Computed values

Calculations on Nb1 O4 Ti1 [Cm, monoclinic] with r²SCAN+U yield an enthalpy of formation of -3.08 eV atom⁻¹.

Calculations on Be35 Mo1 O36 [P3m1, trigonal] with r²SCAN yield a ρ of 3.23 g/cm3, an E_hull (compound itself excluded from the hull) of 101 meV atom⁻¹ and an E_coh of 6.18 eV atom⁻¹.

With r²SCAN, we obtain for As1 Ni1 Pt5 [P4/mmm, tetragonal] a shortest Pt–As distance of 2.54 Å and a shortest Ni–Pt distance of 2.74 Å.

Calculations on HfAgAuZn [F-43m] with r²SCAN yield an unscreened Drude plasma energy of 4.54 eV, a lowest plasmon energy of 12.80 eV, a −ε′/ε″ (633 nm) of 0.35, an opaque-surface solar absorptance α_sol of 44 %, a fraction of daylight transmitted by a 10-nm-thick film of 38 % and an average interband ε₂ between 800 and 2500 nm of 32.

With HSE, we obtain for a vacant Al site (Va_Al) in Al4 O7 Sr1 [C2/c, monoclinic] (crystallographic site 8f, atomic coordinates (0.12, 0.44, 0.77)) (remark: further charges may be stable) a (1+/2+) defect level above the top of the valence band of 0.34 eV, a (1+/2+) defect level below the bottom of the conduction band of 5.21 eV, a (0/1+) defect level above the top of the valence band of 0.49 eV, a (0/1+) defect level below the bottom of the conduction band of 5.06 eV, a (2-/0) defect level above the top of the valence band of 1.62 eV and a (2-/0) defect level below the bottom of the conduction band of 3.93 eV.

With r²SCAN, we obtain for Zr5Ga2Sb [I4/mcm] a CIELAB lightness of 72, a CIELAB red-green coordinate a* of 1, a CIE b* of 1 and a colour coordinate C* (CIELAB) of 2.

With r²SCAN+D4, we obtain for the (100) surface plane of B2 C1 Lu1 [Pbam, orthorhombic] (slab thickness = 13.3 Å) a work function Φ of 3.31 eV.

With r²SCAN, we obtain for Co1 Ni3 Si2 [Ibam, orthorhombic] a number of electrons in occupied 3d states per Co atom of 8.1, a barycentre of the filled part of the Co 3d band referenced to the Fermi energy of -1.75 eV, a number of electrons in occupied 3d states per Ni atom of 8.9, a barycentre of the filled part of the Ni 3d band referenced to the Fermi energy of -2.15 eV, a number of electrons in occupied 3p states per Si atom of 3.0 and a barycentre of the filled part of the Si 3p band referenced to the Fermi energy of -4.37 eV.

With r²SCAN + spin-orbit coupling, we obtain for holes in B1 O1 S1 [P1, triclinic] (remark: The undoped crystal's own electrons and holes change the coefficient by 10 μV/K or more up to 10¹⁸ per cm³ at 900 K, and the second set's often at heavier doping and lower temperature too. Those values hang on the gap, and on giving electrons and holes the same relaxation time. r2SCAN usually makes a gap too narrow. HSE06 gives these bands a gap of 2.17 eV) a Seebeck coefficient S at T = 300 K and doping concentration 1e+18 cm⁻³ of 491 μV K⁻¹, a Seebeck coefficient S at T = 300 K and doping concentration 1e+19 cm⁻³ of 295 μV K⁻¹, a Seebeck coefficient S at T = 300 K and doping concentration 1e+20 cm⁻³ of 123 μV K⁻¹ and a Seebeck coefficient S at T = 300 K and doping concentration 1e+21 cm⁻³ of 37 μV K⁻¹.

Calculations on As1 Cs1 Cu1 [C2/m, monoclinic] with HSE yield an average DOS within approximately ±0.2 eV of the Fermi level of 0.275 states/eV per atom.

Calculations on Mn1 S6 Te2 [C2/m, monoclinic] (600 K) with r²SCAN+rVV10 yield a phonon thermal conductivity of 1.7 W/mK, a lattice thermal conductivity κ_pure of isotopically pure material of 1.7 W/mK, a κ_L at 100 nm grain size of 1.5 W/mK, a phonon thermal diffusivity of 0.96 mm²/s, a heat capacity at constant volume (C_v) of 1.77 MJ/(m³ K) and a heat-capacity-weighted relative anharmonic linewidth (% of phonon frequency) of 7.7.

Calculations on AsHS2 [Pna21] with r²SCAN+rVV10 yield an E above hull of 1 meV atom⁻¹, an E_coh of 3.06 eV atom⁻¹ and a ρ of 2.97 g/cm3.